Simulation summary

formula; symmetry; method; B0 [GPa]
ordered Ga₀.₅Al₀.₅P₀.₂₅As₀.₇₅; Pmm2, no. 25; GFN1-xTB (tight binding); 64
CuSnBi; F-43m; r²SCAN; 67